Formula; Space group; Case; Theory; Remark; Lattice thermal conductivity along the most conductive direction at 300 K from the Boltzmann transport equation with PBEsol [W/(m K)]; κl,avg (300 K, isotopically pure, BTE, PBEsol) [W/(m K)]; Lattice thermal conductivity along the a axis at 300 K from the Boltzmann transport equation with the PBEsol functional [W/(m K)]; b-axis lattice thermal conductivity κ_lat at 300 K (PBEsol, phonon BTE) [W/(m K)]; c-axis lattice thermal conductivity at 300 K (BTE, PBEsol) [W/(m K)]
Cs2MnTe2; Ibam; temperature: 300; GGA-PBEsol; without scattering by spins; 0.97; 0.59; 0.44; 0.35; 0.97